Simulation summary

1. BaAu2GaGe [I-4m2]: DFT-PBEsol min. optical phonon freq. at Γ (imag. as negative) 57.08 1/cm
2. SnZrO₃ [Amm2, #38]: DFT-r2SCAN min. optical phonon freq. at Γ (imag. as negative) -154.5 1/cm, threshold energy for strong absorption (10 per micrometer) 3.497 eV, 589 nm reflectivity 18.68 %, RI at 589 nm 2.522, optical constant k at λ = 589 nm 0.000, RI at 193 nm 2.551
3. In₄BiSb₂Se [I4̄2m, #121], +1% biaxial strain in the (100) plane: DFT-r2SCAN min. optical phonon freq. at Γ (imag. as negative) 34.26 1/cm
4. Ga₃Al₃N₂Sb₄ [P3m1, #156]: DFT-PBEsol min. optical phonon freq. at Γ (imag. as negative) 27.57 1/cm
5. TlSeS [P2₁/c, #14]: DFT-r2SCAN min. optical phonon freq. at Γ (imag. as negative) 27.52 1/cm, relative permittivity ε_r (electronic contribution, averaged over directions) 8.901, directionally averaged long-wavelength refractive index 2.983
6. InAl₂BAs₄ [Amm2, #38]: PET-MAD-S 1.6 (machine-learned potential) min. optical phonon freq. at Γ (imag. as negative) 48.83 1/cm, average κ_L at 300 K 15.86 W m⁻¹ K⁻¹, mean phonon thermal conductivity κ_ph at 300 K, excluding phonon-isotope scattering 15.93 W m⁻¹ K⁻¹
7. Ba2Ca2P2O [I4/mmm]: DFT-r2SCAN min. optical phonon freq. at Γ (imag. as negative) 72.45 1/cm, average κ_L at 300 K 4.280 W m⁻¹ K⁻¹, lattice thermal conductivity perpendicular to the c axis at 300 K 5.092 W m⁻¹ K⁻¹, lattice contribution to the c-axis thermal conductivity at 300 K 2.655 W m⁻¹ K⁻¹, mean phonon thermal conductivity κ_ph at 300 K, excluding phonon-isotope scattering 4.311 W m⁻¹ K⁻¹
8. Sc2NiSb [Amm2], on the lattice of Sc2NiAs: PET-OMat-S (machine-learned potential) min. optical phonon freq. at Γ (imag. as negative) 100.4 1/cm